First-principles data

With r2SCAN+rVV10, we obtain for the cubic FeRh (100)/cubic GaN (100) interface a minimum interfacial distance of 1.90 Å and an interface dipole Δ of -3.58 eV.

With r2SCAN+rVV10, we obtain for the hexagonal Co (0001)/orthorhombic CaCl2 (010) interface a minimum interfacial distance of 2.46 Å and an interface dipole Δ of 0.249 eV.

Calculations on the cubic V (100)/tetragonal BaZrN2 (001) interface with r2SCAN+rVV10 yield a minimum interfacial distance of 1.98 Å and an interface dipole Δ of 3.24 eV.

With r2SCAN+rVV10, we obtain for the cubic YB6 (111)/rhombohedral Al4C3 (0001) interface a minimum interfacial distance of 1.70 Å and an interface dipole Δ of 1.06 eV.